DFT results

- Lu2YPt [No. 62]: BEEF-vdW crystallographic density Dx 9.92 g/cm^3, DOS at EF 1.32 per eV per atom
- LiThAgP2 [No. 156]: r²SCAN+rVV10 crystallographic density Dx 6.63 g/cm^3, decomposition energy (negative if stable) -4 meV/atom, crystal binding energy relative to isolated atoms 4.67 eV/atom
- D024 TiNi3: r²SCAN crystallographic density Dx 8.17 g/cm^3, decomposition energy (negative if stable) -101 meV/atom, crystal binding energy relative to isolated atoms 5.13 eV/atom, DOS at EF 0.17 per eV per atom
- HoCuS2 [Pnma]: r²SCAN+rVV10 crystallographic density Dx 6.05 g/cm^3, decomposition energy (negative if stable) 15 meV/atom
- AgGeTeI [No. 31]: r²SCAN+D4 crystallographic density Dx 5.83 g/cm^3
- Pd3CdTlPb [P-6m2]: r²SCAN crystallographic density Dx 10.95 g/cm^3, decomposition energy (negative if stable) 53 meV/atom, crystal binding energy relative to isolated atoms 3.32 eV/atom, DOS at EF 0.54 per eV per atom
- SrMn2O4 [No. 65]: r²SCAN crystallographic density Dx 5.08 g/cm^3, crystal binding energy relative to isolated atoms 5.09 eV/atom
- Rb2ScAlF8 [No. 139]: r²SCAN+rVV10 crystallographic density Dx 3.51 g/cm^3, crystal binding energy relative to isolated atoms 5.19 eV/atom
- MgCd2P2 [P-3m1]: r²SCAN+rVV10 crystallographic density Dx 5.08 g/cm^3, decomposition energy (negative if stable) 42 meV/atom, crystal binding energy relative to isolated atoms 2.62 eV/atom
- LiSbSe2 [No. 166]: r²SCAN crystallographic density Dx 5.12 g/cm^3, crystal binding energy relative to isolated atoms 2.99 eV/atom
- AlB2-type ThAl2: r²SCAN crystallographic density Dx 6.76 g/cm^3, crystal binding energy relative to isolated atoms 4.88 eV/atom, DOS at EF 0.14 per eV per atom; vs experiment: density = 6.85 g/cm³ (AlB2 type, powder, X-ray density)
- TlSbSe2 [No. 11]: r²SCAN+rVV10 crystallographic density Dx 7.15 g/cm^3, decomposition energy (negative if stable) 7 meV/atom, crystal binding energy relative to isolated atoms 3.02 eV/atom
- RhTeI [No. 160]: r²SCAN+rVV10 crystallographic density Dx 7.11 g/cm^3, decomposition energy (negative if stable) 22 meV/atom, crystal binding energy relative to isolated atoms 3.66 eV/atom
- Mg2HfO4 [Fd-3m]: r²SCAN crystallographic density Dx 6.07 g/cm^3, decomposition energy (negative if stable) 78 meV/atom, crystal binding energy relative to isolated atoms 6.27 eV/atom
- CaBeSiO4 [No. 2]: r²SCAN crystallographic density Dx 3.07 g/cm^3, decomposition energy (negative if stable) 10 meV/atom, crystal binding energy relative to isolated atoms 6.32 eV/atom
- NaCd3SbO6 [R-3c]: r²SCAN crystallographic density Dx 6.54 g/cm^3, decomposition energy (negative if stable) 81 meV/atom, crystal binding energy relative to isolated atoms 3.59 eV/atom